Calculated properties

(001) TaW₂Ge surface (P4/nmm) by the study of adsorption in HSE06+D4 (starting from r2SCAN's structures) => H* adsorption energy ΔE_ads (hybrid DFT, HSE06+D4) 0.03 eV